Simulation summary

Ti5Si2Bi [I4/mcm] was studied in r²SCAN, where its Vzz at the Si nucleus equals 2.36 ×10²¹ V/m², its EFG asymmetry (Si) equals 0.10, its Vzz at the Bi nucleus equals 18.0 ×10²¹ V/m², its EFG asymmetry (Bi) equals 0.00, its magnitude of e²qQ/h at the Bi site equals 184 MHz and its highest ν_NQR(Bi) equals 30.6 MHz. Within r²SCAN, Hf2NbSi2 [P4/mbm] is found to have a Vzz at the Hf nucleus of -8.95 ×10²¹ V/m², an EFG asymmetry (Hf) of 0.40, a magnitude of e²qQ/h at the Hf site of 729 MHz, a highest ν_NQR(Hf) of 154 MHz, a Vzz at the Nb nucleus of 1.36 ×10²¹ V/m² and an EFG asymmetry (Nb) of 0.00. Within r²SCAN+U+rVV10, NiPNO5 [Pmn21] is found to have a Vzz at the N nucleus of -11.7 ×10²¹ V/m², an EFG asymmetry (N) of 0.13, a magnitude of e²qQ/h at the N site of 5.77 MHz and a highest ν_NQR(N) of 4.52 MHz. Within r²SCAN, Hf₂IrCu [P2₁/m, #11] is found to have a Vzz at the Cu nucleus of 4.10 ×10²¹ V/m², an EFG asymmetry (Cu) of 0.53, a magnitude of e²qQ/h at the Cu site of 21.8 MHz and a highest ν_NQR(Cu) of 11.4 MHz.